Simulation summary

| crystal | symmetry | theory | result |
|---|---|---|---|
| GaPtS | P2$_{1}$, No. 4 | DFT-PBEsol | unit cell volume (12 atoms) 203.4 Å³; volume per atom 16.95 Å³ |
| STeTi | R$\bar{3}$m, No. 166 | r²SCAN+rVV10 | unit cell volume (hexagonal axes) 427.3 Å³; number of formula units Z 6 |
| PtSn | Pnma, No. 62 | DFT (r2SCAN) | unit cell volume (Z = 4) 156.9 Å³ |
| FeI$_{3}$Th$_{3}$ | P2$_{1}$/m, No. 11 | r²SCAN+rVV10 | unit cell volume (14 atoms) 464.5 Å³ |
| Au$_{3}$CsK$_{2}$Sb$_{2}$ | R$\bar{3}$m, No. 166 | hybrid DFT (HSE06) | unit cell volume (hexagonal axes, Z = 3) 795.5 Å³ |
| Lu$_{3}$O$_{6}$Y | Ia$\bar{3}$, No. 206 | DFT (r2SCAN) | unit cell volume 1140 Å³; number of formula units Z 8 |
| Ti4O5 | I4/m | DFT (LDA) | unit cell volume (Z = 2) 171.8 Å³ |
| CsRb3Pt2Sb4 | Amm2 | DFT (r2SCAN) | unit cell volume (20 atoms) 743.3 Å³ |